Computed values

Task: estimate the DFT-r2SCAN result for orthorhombic MnCuGaAl (Pmmm).
Answer: E_hull 18 meV atom⁻¹, cohesive energy (E_coh) 3.61 eV atom⁻¹, electronic DOS g(E_F) 0.34 per eV per atom, bare Sommerfeld coefficient 3.16 mJ/(mol K²) and crystallographic density D_x 6.68 g/cc

Q: What does PBEsol+DMFT give for Fe2BC3 (Fmm2)?
A: The electronic heat capacity coefficient is 47.670 mJ/(mol K²).

Task: estimate the r²SCAN+U result for cubic LaCu3Ni4O12 (Im-3).
Answer: E_hull 25 meV atom⁻¹, electronic DOS g(E_F) 0.18 per eV per atom, bare Sommerfeld coefficient 8.4 mJ/(mol K²) and crystallographic density D_x 6.58 g/cc

Q: What does DFT-r2SCAN give for monoclinic WCr5Ir6 (P2/m)?
A: The E_hull is 1 meV atom⁻¹, the cohesive energy (E_coh) is 5.94 eV atom⁻¹, the electronic DOS g(E_F) is 0.75 per eV per atom, the bare Sommerfeld coefficient is 21.4 mJ/(mol K²), the crystallographic density D_x is 15.89 g/cc and the ΔE_f with SOC is -0.256 eV atom⁻¹.

Task: estimate the DFT-r2SCAN result for Fe2VSn (Fm-3m).
Answer: vibrational entropy at 50 K 7.2 J/(mol K), vibrational entropy at 100 K 32.0 J/(mol K), vibrational entropy at 200 K 81.6 J/(mol K), vibrational entropy at 298 K 117.2 J/(mol K), vibrational entropy at 600 K 184.0 J/(mol K) and vibrational entropy at 1000 K 234.4 J/(mol K)

Task: estimate the r²SCAN, harmonic, at constant volume result for tetragonal Ca7La2Y2O9 (I4/mmm).
Answer: isochoric heat capacity at 298 K from r2SCAN harmonic lattice dynamics 430 J/(mol K)

Q: What does PBEsol+DMFT give for TiNbRuAl5 (P4/mmm)?
A: The electronic heat capacity coefficient is 15.496 mJ/(mol K²).

Task: estimate the r²SCAN+rVV10, harmonic, at constant volume result for RuTeS (P213).
Answer: isochoric heat capacity at 298 K from r2SCAN harmonic lattice dynamics 67.2 J/(mol K)

Q: What does r²SCAN+rVV10 give for RbCaAs (P4/nmm)?
A: The vibrational entropy at 50 K is 24.3 J/(mol K), the vibrational entropy at 100 K is 56.7 J/(mol K), the vibrational entropy at 200 K is 101.1 J/(mol K), the vibrational entropy at 298 K is 129.6 J/(mol K), the vibrational entropy at 600 K is 180.9 J/(mol K) and the vibrational entropy at 1000 K is 218.7 J/(mol K).

Task: estimate the DFT-r2SCAN result for hexagonal Zr5Ge3Si (P6_3/mcm).
Answer: E_hull 41 meV atom⁻¹, cohesive energy (E_coh) 5.86 eV atom⁻¹, electronic DOS g(E_F) 0.44 per eV per atom, bare Sommerfeld coefficient 9.36 mJ/(mol K²) and crystallographic density D_x 6.86 g/cc

Task: estimate the DFT-r2SCAN result for hexagonal Cu3In (P6_3/mmc).
Answer: E_hull 21 meV atom⁻¹, cohesive energy (E_coh) 3.53 eV atom⁻¹, electronic DOS g(E_F) 0.32 per eV per atom, bare Sommerfeld coefficient 3.00 mJ/(mol K²) and crystallographic density D_x 9.16 g/cc

Q: What does PBEsol+DMFT give for orthorhombic W3TiSe4Te4 (Pmm2)?
A: The electronic heat capacity coefficient is 8.10 mJ/(mol K²).

Task: estimate the DFT-r2SCAN result for Lu3NiRh2 (P4/mmm).
Answer: E_hull 20 meV atom⁻¹, cohesive energy (E_coh) 5.56 eV atom⁻¹, electronic DOS g(E_F) 0.45 per eV per atom, bare Sommerfeld coefficient 6.42 mJ/(mol K²) and crystallographic density D_x 11.99 g/cc

Q: What does DFT-r2SCAN give for orthorhombic Mg7Ni2In2 (Immm)?
A: The E_hull is 60 meV atom⁻¹, the cohesive energy (E_coh) is 2.45 eV atom⁻¹, the electronic DOS g(E_F) is 0.31 per eV per atom, the bare Sommerfeld coefficient is 8.1 mJ/(mol K²) and the crystallographic density D_x is 4.06 g/cc.

Task: estimate the PBEsol+DMFT result for tetragonal Ta5Pd2 (I4/mmm) (+0.8% biaxial strain in the (001) plane).
Answer: electronic heat capacity coefficient 13.825 mJ/(mol K²)

Task: estimate the DFT-r2SCAN result for rhombohedral LaOF (R-3m).
Answer: vibrational entropy at 50 K 4.5 J/(mol K), vibrational entropy at 100 K 19.2 J/(mol K), vibrational entropy at 200 K 50.4 J/(mol K), vibrational entropy at 298 K 74.7 J/(mol K), vibrational entropy at 600 K 123.0 J/(mol K) and vibrational entropy at 1000 K 160.5 J/(mol K)